DFT results

Crystal & Space group & Theory & Result \\
\hline
ordered AgCd0.5Zn1.5Al0.5Ga0.5S4 & P1, #1 & r2SCAN meta-GGA & conventional cell volume 338.8 Å³; number of atoms in the cell 16 \\
Rb2Na2CdBi2 & R-3m, #166 & DFT (PBE) & conventional cell volume (hexagonal axes, 21 atoms) 932.8 Å³ \\
Ge2BiGaTe5 & R3m & DFT-LDA & conventional cell volume (hexagonal axes) 744.7 Å³; number of atoms in the cell 27 \\
MgZnWO4F2 & P2/c, #13 & r2SCANh & conventional cell volume (Z = 4) 389.2 Å³ \\
LaLiOSe & P4/nmm, #129 & SevenNet-l3i5 (machine-learned potential) & conventional cell volume 153.9 Å³; number of atoms in the cell 8 \\
WOs2Rh2 & Cmcm, #63 & r2SCAN meta-GGA & conventional cell volume 283.0 Å³; number of formula units Z 4 \\
Ba2Nb2O5N & Pm & r2SCAN meta-GGA & conventional cell volume 416.4 Å³; number of atoms in the cell 30 \\
NbIr2Cu3Al2 & P3m1, #156 & DFT (PBEsol) & conventional cell volume (Z = 1) 116.3 Å³ \\
TaMo3C4 & Pm-3m & MS-B86bl & conventional cell volume (Z = 1) 84.27 Å³; volume per atom 10.53 Å³ \\
VMoCr2C2 & Pm, #6 & rMS-RPBEl & conventional cell volume 64.10 Å³; number of formula units Z 1 \\
NiIrGe & P4/nmm & DFT (PBEsol) & conventional cell volume (Z = 2) 78.33 Å³; volume per atom 13.05 Å³ \\
TaFePd6 & P4/mmm, #123 & r2SCAN meta-GGA & conventional cell volume 118.4 Å³; number of formula units Z 1 \\
YSF & R-3m, #166 & r2SCAN meta-GGA & conventional cell volume (hexagonal axes, Z = 6) 351.0 Å³ \\
In2Ga3As4Sb & R3m, #160 & DFT (PBEsol) & conventional cell volume (hexagonal axes) 782.4 Å³; number of formula units Z 3; volume per atom 26.08 Å³ \\
Cu2MgTiO4 & P2/m, #10 & r2SCAN meta-GGA & conventional cell volume 90.24 Å³; number of formula units Z 1 \\
ordered Sn0.5Si0.5Se2 & I-4, #82 & DFT (PBE) & conventional cell volume (12 atoms) 370.2 Å³ \\
Y2InGe2 & P4/mbm, #127 & r2SCAN meta-GGA & conventional cell volume (Z = 2) 228.1 Å³ \\
cubic GaAs & - & r2SCAN+rVV10 & conventional cell volume (Z = 4) 180.0 Å³ \\
ScTiAl6 & P-6m2, #187 & DFT (PBEsol) & conventional cell volume 129.7 Å³; number of formula units Z 1 \\
CuMgMo2N3 & P3m1, #156 & r2SCAN meta-GGA & conventional cell volume (Z = 11) 786.9 Å³ \\
Ga3P2Sb & Imm2, #44 & r2SCAN meta-GGA & conventional cell volume (Z = 2) 273.7 Å³; volume per atom 22.80 Å³ \\
WGe2 & Cmcm & r2SCAN meta-GGA & conventional cell volume (Z = 4) 184.5 Å³ \\
Cu4HfTe4 & P-43m, #215 & r2SCAN meta-GGA & conventional cell volume (9 atoms) 222.9 Å³ \\
Y2ZrN3 & Immm, #71 & r2SCAN meta-GGA & conventional cell volume 163.2 Å³; number of formula units Z 2 \\